Calculated properties

We ran r2SCAN meta-GGA on Hf6InSb2 in P-62m, #189 and found that its unscreened plasma energy of free electrons is 2.28 eV, its least unscreened plasma energy over polarisations is 1.50 eV, its lowest plasmon is 17.39 eV, its plasmonic quality −ε1/ε2 at 633 nm is 0.01, its sunlight absorbed by an opaque piece is 45 % and its daylight through a 10 nm film is 22 %.
We ran r2SCAN+D3(BJ) on LaAlSe2 in Pm (remark: doubtful: it includes the strain energy of another functional's geometry) and found that its energy of formation is -1.59 eV per atom.
We ran r2SCAN meta-GGA on YbIrSi in Pnma, #62 and found that its unscreened plasma energy of free electrons is 1.57 eV, its least unscreened plasma energy over polarisations is 1.22 eV, its sunlight absorbed by an opaque piece is 50 %, its daylight through a 10 nm film is 33 % and its mean interband ε2 from 800 to 2500 nm is 31.
We ran r2SCAN meta-GGA on La2Mg4RhPd in Amm2, #38 and found that its nearest neighbours (La–Rh) is 2.68 Å, its nearest neighbours (Mg–Rh) is 2.75 Å, its nearest neighbours (Mg–Pd) is 2.82 Å and its nearest neighbours (La–Pd) is 2.91 Å.
We ran r2SCAN meta-GGA on SnSi4Ge2C in Cm, #8 (-4.5% biaxial strain in the (001) plane) and found that its longest distance from Sn to its first shell of neighbours is 2.622 Å and its strain normal to the (001) plane is 3.818 %.
We ran a dielectric-dependent hybrid with spin–orbit coupling on a β-Al0.5In0.25Ga1.25O3/β-(In0.125Ga0.875)2O3 heterostructure, pseudomorphic on β-(In0.125Ga0.875)2O3(001) and found that its electron barrier from the first layer into the second is -0.324 eV, its computed first layer's gap is 4.98 eV and its computed second layer's gap is 4.74 eV.
We ran r2SCAN meta-GGA on LaCu2Sn2 in C2/m, #12 and found that its resistivity times mean free path along worst axis is 25.3 ×10⁻¹⁶ Ω m².
When CuMg2F6 in P42/mnm is calculated with r2SCAN+U, the electrons per atom (filled shells, Cu 3d) is 9.1, the band centre from the valence band top (filled shells, Cu 3d) is -2.96 eV, the electrons per atom (filled shells, F 2p) is 5.8 and the band centre from the valence band top (filled shells, F 2p) is -3.02 eV.
When AgNb(PO4)2 in C2/m is calculated with r2SCAN meta-GGA (remark: elastically unstable), the elastic constant (C44) is 3.0 GPa, the elastic constant (C55) is 48.6 GPa, the elastic constant (C66) is 26.8 GPa, the elastic constant (C15) is 43.4 GPa, the elastic constant (C25) is 26.0 GPa and the elastic constant (C35) is 34.3 GPa.
When Sc2S2Te in Immm, #71 (+4.5% biaxial strain in the (100) plane, other dimensions held) is calculated with r2SCAN meta-GGA, the energy relative to the unstrained cell is 39.44 meV/atom and the mean in-plane stress, positive in tension is 4.950 GPa.
We ran MACE-MPA-0 (machine-learned potential) on LiSrTlCl6 in P312 and found that its lowest optical phonon at the zone centre (negative if imaginary) is -122.4 cm⁻¹.
We ran HSE06 with spin–orbit coupling on Y4N2Te2S in C2/m and found that its undoped Seebeck coefficient (900 K) is 121 μV/K.
We ran PBE0 on the (Sr_La + H_i) complex in hexagonal lanthanum(III) oxide in P-3m1, #164 and found that its transition level above valence band (0/-2) is 3.90 eV.
We ran r2SCAN meta-GGA on Sr4O2IBr3 in Cm and found that its mean electronic relative permittivity is 3.313 and its long-wavelength refractive index (mean over directions) is 1.820.
We ran r2SCAN meta-GGA on Ir2CuAl in Fm-3m, #225 and found that its lowest optical phonon at the zone centre (negative if imaginary) is 138.7 cm⁻¹.
We ran GFN1-xTB (tight binding) on gallium(III) nitride in P4_2/mnm, #136 and found that its shear modulus (Hill average) is 43.94 GPa, its Young's modulus (Hill average) is 113.4 GPa, its elastic constant C11 is 142.9 GPa, its elastic constant C12 is 56.73 GPa, its elastic constant C13 is 58.13 GPa and its elastic constant C33 is 187.0 GPa. Experimentally, GaN (P63mc) has a shear modulus of 120 GPa (isotropic average) and a Young's modulus of 320 GPa.
We ran r2SCAN+rVV10 on C3H8ClNO2 in P2_1/c, #14 and found that its electrons per atom (filled shells, C 2p) is 2.5, its band centre from the valence band top (filled shells, C 2p) is -5.37 eV, its electrons per atom (filled shells, H 1s) is 0.6, its band centre from the valence band top (filled shells, H 1s) is -5.71 eV, its electrons per atom (filled shells, O 2p) is 4.4 and its band centre from the valence band top (filled shells, O 2p) is -3.84 eV.
We ran r2SCAN meta-GGA on the point defect Tl_Hg in AgHg2BS4 in Pmn2_1, #31 (1 in 8) and found that its net spin moment of the cell is 0.926 μB and its largest spin moment on one atom is 0.169 μB.
When P63/mmc BN(0001) on I-4m2 KGa3(110) is calculated with r2SCAN+rVV10, the work of separation is 0.258 J/m², the shortest distance across is 2.99 Å and the interface dipole is -0.0649 eV.
When Ti6Al2O in P-3m1, #164 (at 6 GPa) is calculated with PBEsol+DMFT, the largest lasting moment of a d shell in the paramagnet is 0.201 μB, the largest instantaneous moment of a d shell is 1.646 μB and the mass enhancement of the quasiparticles is 1.262.
When BaIr6Al12 in R-3m, #166 is calculated with r2SCAN meta-GGA, the absorption of a small sphere in water (400 to 700 nm) is 14 μm²/μm³ and the absorption of a small sphere in water (700 to 1350 nm) is 9.9 μm²/μm³.
We ran r2SCAN+rVV10 on TiSnS4 in P2/m, #10 and found that its field gradient Vzz (Ti) is 1.51 ×10²¹ V/m², its field gradient's asymmetry (Ti) is 0.74, its quadrupole coupling size (Ti) is 8.99 MHz, its highest NQR line (Ti) is 1.81 MHz, its field gradient Vzz (Sn) is 6.05 ×10²¹ V/m² and its field gradient's asymmetry (Sn) is 0.08.
When K8Bi3Ta5O24 in C2/m is calculated with HSE06 hybrid DFT, the net moment is 0.00 μB per atom.
When ScHfZr14 in Amm2, #38 is calculated with r2SCAN meta-GGA, the field gradient Vzz (Sc) is -1.04 ×10²¹ V/m², the field gradient's asymmetry (Sc) is 0.16, the quadrupole coupling size (Sc) is 5.54 MHz, the highest NQR line (Sc) is 1.18 MHz, the field gradient Vzz (Hf) is 5.56 ×10²¹ V/m² and the field gradient's asymmetry (Hf) is 0.09.
When VSeCl in P2_1/m, #11 is calculated with DFT-LDA (remark: doubtful: the result may owe much to the strain of another method's geometry), the density of states within about 0.4 eV of the Fermi level is 0.635 states/eV per atom, the spin polarisation near the Fermi level is -6.07 % and the largest spin moment on one atom is 0.202 μB.
When Ba2IrPtGe in P4/nmm is calculated with r2SCAN meta-GGA, the mean Bader basin volume (Ba) is 29.0 Å³, the mean Bader basin volume (Ir) is 22.2 Å³, the mean Bader basin volume (Pt) is 39.0 Å³ and the mean Bader basin volume (Ge) is 24.4 Å³.
When Fe3SnS2 in P6_3/mmc, #194 is calculated with rVV10, the density is 5.448 g/cm³, the mean distance to the nearest neighbour is 2.388 Å, the lattice constant a is 4.181 Å, the lattice constant c is 14.11 Å and the mean distance from the S site to its 4 nearest neighbours is 2.486 Å.
We ran r2SCAN+U on SrAgNiF6 in P2_1/c, #14 and found that its vibrational free energy (50 K) is 43 meV/atom, its vibrational free energy (100 K) is 40 meV/atom, its vibrational free energy (200 K) is 25 meV/atom, its vibrational free energy (298 K) is 1 meV/atom, its vibrational free energy (600 K) is -115 meV/atom and its vibrational free energy (1000 K) is -326 meV/atom.
When Ta5VCo10 in Immm, #71 (-1.5% biaxial strain in the (001) plane) is calculated with DFT (PBEsol), the density of states within about 0.4 eV of the Fermi level is 0.966 states/eV per atom, the largest spin moment on one atom is 0.000 μB and the mean in-plane stress, positive in tension is -5.782 GPa.
When P2S7 in P2_1/c, #14 is calculated with r2SCAN+rVV10, the volume is 24.5 Å³ per atom.
When Zr2TaBeB5 in P3m1, #156 is calculated with r2SCAN meta-GGA, the bulk modulus is 245 GPa.
When the point defect Pd_Co in FeCo2Pt in P4/mmm, #123 (1 in 16) is calculated with r2SCAN meta-GGA, the density of states within about 0.4 eV of the Fermi level is 0.675 states/eV per atom, the spin polarisation near the Fermi level is -64.51 %, the net spin moment of the cell is 56.4 μB and the largest spin moment on one atom is 3.235 μB.